Simulation summary

orthorhombic CsSc3F10 (space group Pmma, No. 51)
functional: HSE06 hybrid DFT
theoretical band gap: 8.10 eV

tetragonal lithium orthoniobate (Li3NbO4) (space group I4/mmm, No. 139)
functional: vdW-DF2
theoretical band gap: 1.08 eV